Ag2CdSiSe4 (I-42m, No. 121) / AMSET without the carriers' screening of phonons (r2SCAN's bands fitted to HSE06's, with spin-orbit coupling) / hole mobility at 300 K (AMSET): 22 cm² V⁻¹ s⁻¹ / (S²σ)_max for hole doping (AMSET, T = 300 K): 8.4 μW/(cm K²) / Seebeck coefficient calculated with AMSET at 300 K and a hole concentration of 10¹⁹ cm⁻³: 384 μV/K / ZT_max (p-type, T = 300 K, κ_ph assumed): 0.22 / hole drift mobility along the second-best axis at T = 300 K from AMSET: 31 cm² V⁻¹ s⁻¹ / inverse hole lifetime due to polar phonons in the impurity-free crystal at 300 K: 82.5 per ps